Y4GeBiSe2 (space group P2/m)
functional: r2SCAN+rVV10
E above hull: 58 meV/atom
cohesive energy per atom: 5.28 eV atom⁻¹
DOS at the Fermi level: 0.25 per eV per atom
bare linear specific-heat coefficient γ_b: 4.64 mJ/(mol K²)
ρ: 6.32 g/cm3
formation enthalpy with spin-orbit coupling: -1.605 eV atom⁻¹

K2ZrO3 (space group Pnma)
functional: r2SCAN
vib. entropy (50 K): 15.6 J/(mol K)
vib. entropy (100 K): 51.6 J/(mol K)
vib. entropy (200 K): 114.6 J/(mol K)
vib. entropy (298 K): 161.4 J/(mol K)
vib. entropy (600 K): 256.2 J/(mol K)
vib. entropy (1000 K): 330.0 J/(mol K)

L12 titanium trialuminide (TiAl3) (space group Pm-3m)
functional: PBEsol+DMFT
Sommerfeld coefficient γ: 5.780 mJ/(mol K²)

niobium(II) sulfide (NbS) (space group P-6m2), biaxial ε_∥ = -1%, (10-10) plane
functional: PBEsol+DMFT
Sommerfeld coefficient γ: 3.594 mJ/(mol K²)

CaBe2P2 (space group P-3m1)
functional: r2SCAN
lowest zone-centre optic mode frequency (negative when imaginary): 153.2 cm^-1
mean linear expansion coefficient α at 300 K: 9.927 ppm/K
CTE perpendicular to c at 300 K: 9.684 ppm/K
linear thermal expansion coefficient parallel to the c axis at 300 K: 10.41 ppm/K
mode-averaged Grüneisen parameter at T = 300 K: 1.218
heat capacity at constant pressure (300 K): 102.25 J/(mol K)

ZrNi5Si (space group P4/mmm)
functional: r2SCAN
E above hull: 112 meV/atom
cohesive energy per atom: 5.20 eV atom⁻¹
DOS at the Fermi level: 0.28 per eV per atom
bare linear specific-heat coefficient γ_b: 4.55 mJ/(mol K²)
ρ: 7.80 g/cm3

Y4Ir7Si6 (space group Im-3m)
functional: r2SCAN
E above hull: 63 meV/atom
cohesive energy per atom: 6.64 eV atom⁻¹
DOS at the Fermi level: 0.37 per eV per atom
bare linear specific-heat coefficient γ_b: 14.8 mJ/(mol K²)
ρ: 11.03 g/cm3
formation enthalpy with spin-orbit coupling: -1.076 eV atom⁻¹

Sc4YN5 (space group I4/m)
functional: PBEsol
lowest zone-centre optic mode frequency (negative when imaginary): 200.6 cm^-1
mean linear expansion coefficient α at 300 K: 8.440 ppm/K
CTE perpendicular to c at 300 K: 7.933 ppm/K
linear thermal expansion coefficient parallel to the c axis at 300 K: 9.455 ppm/K
mode-averaged Grüneisen parameter at T = 300 K: 1.860
heat capacity at constant pressure (300 K): 197.0 J/(mol K)

MnAuSe2 (space group Ibam)
functional: r2SCAN+rVV10
E above hull: 79 meV/atom
cohesive energy per atom: 3.60 eV atom⁻¹
DOS at the Fermi level: 0.08 per eV per atom
bare linear specific-heat coefficient γ_b: 0.76 mJ/(mol K²)
ρ: 7.34 g/cm3
formation enthalpy with spin-orbit coupling: -0.430 eV atom⁻¹

kappa-Hf9W4Co
functional: r2SCAN
E above hull: 16 meV/atom
cohesive energy per atom: 6.82 eV atom⁻¹
DOS at the Fermi level: 0.93 per eV per atom
bare linear specific-heat coefficient γ_b: 30.7 mJ/(mol K²)
ρ: 14.52 g/cm3
formation enthalpy with spin-orbit coupling: -0.114 eV atom⁻¹

ordered In0.8Al0.2P (space group I-4m2)
functional: PBEsol
lowest zone-centre optic mode frequency (negative when imaginary): 56.01 cm^-1
mean linear expansion coefficient α at 300 K: 3.443 ppm/K
mode-averaged Grüneisen parameter at T = 300 K: 0.478
heat capacity at constant pressure (300 K): 44.60 J/(mol K)
S(298.15 K): 61.64 J/(mol K)

ZrRuFeSn(110) surface (space group F-43m), film thickness 8.9 Å
functional: PBEsol+DMFT
Sommerfeld coefficient γ: 27.000 mJ/(mol K²)

Co2HfSi2 (space group I4/mmm)
functional: PET-OMAD-S (machine-learned potential)
lowest zone-centre optic mode frequency (negative when imaginary): 138.2 cm^-1
mean linear expansion coefficient α at 300 K: 8.556 ppm/K
mode-averaged Grüneisen parameter at T = 300 K: 1.785
heat capacity at constant pressure (300 K): 107.55 J/(mol K)
S(298.15 K): 121.90 J/(mol K)

CoRuCu16 (space group C2/m)
functional: PBEsol+DMFT
Sommerfeld coefficient γ: 99.90 mJ/(mol K²)

Ti3ZnN (space group Pm-3m)
functional: r2SCAN
E above hull: 23 meV/atom
cohesive energy per atom: 5.04 eV atom⁻¹
DOS at the Fermi level: 0.61 per eV per atom
bare linear specific-heat coefficient γ_b: 7.20 mJ/(mol K²)
ρ: 5.43 g/cm3

Y3HfSb5 (space group P6_3/mcm)
functional: r2SCAN+rVV10
E above hull: 86 meV/atom
cohesive energy per atom: 4.76 eV atom⁻¹
DOS at the Fermi level: 0.38 per eV per atom
bare linear specific-heat coefficient γ_b: 8.10 mJ/(mol K²)
ρ: 7.57 g/cm3
formation enthalpy with spin-orbit coupling: -1.022 eV atom⁻¹

Sr2Ir2Zn3 (space group C2/m)
functional: r2SCAN
E above hull: 9 meV/atom
cohesive energy per atom: 3.55 eV atom⁻¹
DOS at the Fermi level: 0.44 per eV per atom
bare linear specific-heat coefficient γ_b: 7.21 mJ/(mol K²)
ρ: 8.45 g/cm3
formation enthalpy with spin-orbit coupling: -0.352 eV atom⁻¹

MgV2O2F8 (space group C2/m)
functional: r2SCAN+rVV10
heat capacity C_v at 50 K: 47 J/(mol K)
heat capacity C_v at 100 K: 116 J/(mol K)
heat capacity C_v at 200 K: 205 J/(mol K)
heat capacity C_v at 298 K: 250 J/(mol K)
heat capacity C_v at 600 K: 299 J/(mol K)
heat capacity C_v at 1000 K: 315 J/(mol K)

Rh2Pt9Au (space group P4/mmm)
functional: r2SCAN
E above hull: 28 meV/atom
cohesive energy per atom: 5.44 eV atom⁻¹
DOS at the Fermi level: 1.15 per eV per atom
bare linear specific-heat coefficient γ_b: 32.4 mJ/(mol K²)
ρ: 19.53 g/cm3
formation enthalpy with spin-orbit coupling: 0.005 eV atom⁻¹

ZrMo2SiC4 (space group P3m1), biaxial ε_∥ = -0.5%, (11-20) plane
functional: PBEsol+DMFT
Sommerfeld coefficient γ: 6.608 mJ/(mol K²)

TiIrZn2 (space group F-43m)
functional: PBEsol+DMFT
Sommerfeld coefficient γ: 8.024 mJ/(mol K²)

Pr2InGe2 (space group P4/mbm)
functional: r2SCAN
E above hull: 0.0 meV/atom
DOS at the Fermi level: 0.41 per eV per atom
bare linear specific-heat coefficient γ_b: 4.90 mJ/(mol K²)
ρ: 7.09 g/cm3

RbSrPu2I8 (space group P2/m)
functional: r2SCAN+U
E above hull: 41 meV/atom
DOS at the Fermi level: 0.52 per eV per atom
bare linear specific-heat coefficient γ_b: 14.8 mJ/(mol K²)
ρ: 4.79 g/cm3
DOS at the Fermi level (SOC included): 0.61 per eV per atom

Hf3Ge (space group P4_2/n)
functional: r2SCAN
heat capacity C_v at 50 K: 40.4 J/(mol K)
heat capacity C_v at 100 K: 74.0 J/(mol K)
heat capacity C_v at 200 K: 92.0 J/(mol K)
heat capacity C_v at 298 K: 96.0 J/(mol K)
heat capacity C_v at 600 K: 98.8 J/(mol K)
heat capacity C_v at 1000 K: 99.6 J/(mol K)

La2Ni4GaSb3 (space group P-4m2)
functional: r2SCAN
E above hull: 26 meV/atom
cohesive energy per atom: 4.45 eV atom⁻¹
DOS at the Fermi level: 0.47 per eV per atom
bare linear specific-heat coefficient γ_b: 11.1 mJ/(mol K²)
ρ: 8.13 g/cm3
formation enthalpy with spin-orbit coupling: -0.751 eV atom⁻¹

YTeO3(NO3) (space group Cmce)
functional: r2SCAN+rVV10
heat capacity C_v at 50 K: 36.9 J/(mol K)
heat capacity C_v at 100 K: 81.0 J/(mol K)
heat capacity C_v at 200 K: 127.8 J/(mol K)
heat capacity C_v at 298 K: 155.7 J/(mol K)
heat capacity C_v at 600 K: 196.2 J/(mol K)
heat capacity C_v at 1000 K: 212.4 J/(mol K)

La2MgAg4Sn3 (space group P-4m2)
functional: r2SCAN
E above hull: 51 meV/atom
cohesive energy per atom: 3.55 eV atom⁻¹
DOS at the Fermi level: 0.37 per eV per atom
bare linear specific-heat coefficient γ_b: 8.7 mJ/(mol K²)
ρ: 7.47 g/cm3
formation enthalpy with spin-orbit coupling: -0.468 eV atom⁻¹

ordered Mg0.5Cd0.5SiAs2 (space group I-4)
functional: PBEsol
mean linear expansion coefficient α at 300 K: 3.974 ppm/K
mode-averaged Grüneisen parameter at T = 300 K: 0.487
heat capacity at constant pressure (300 K): 90.12 J/(mol K)
S(298.15 K): 127.12 J/(mol K)

CoNiAgSb4 (space group C2/m), biaxial ε_∥ = -1%, (010) plane
functional: PBEsol+DMFT
Sommerfeld coefficient γ: 11.256 mJ/(mol K²)

YMnGa4 (space group Cmcm)
functional: r2SCAN
E above hull: 76 meV/atom
cohesive energy per atom: 3.53 eV atom⁻¹
DOS at the Fermi level: 0.42 per eV per atom
bare linear specific-heat coefficient γ_b: 6.00 mJ/(mol K²)
ρ: 6.54 g/cm3

Na2CdPb (space group F-43m)
functional: PET-OMAD-S (machine-learned potential)
lowest zone-centre optic mode frequency (negative when imaginary): 75.31 cm^-1
mean linear expansion coefficient α at 300 K: 39.25 ppm/K
mode-averaged Grüneisen parameter at T = 300 K: 1.858
heat capacity at constant pressure (300 K): 103.92 J/(mol K)
S(298.15 K): 191.12 J/(mol K)

AgIn3P2Te2 (space group P-4m2)
functional: r2SCAN+rVV10
heat capacity C_v at 50 K: 81.6 J/(mol K)
heat capacity C_v at 100 K: 134.4 J/(mol K)
heat capacity C_v at 200 K: 175.2 J/(mol K)
heat capacity C_v at 298 K: 188.0 J/(mol K)
heat capacity C_v at 600 K: 196.8 J/(mol K)
heat capacity C_v at 1000 K: 198.4 J/(mol K)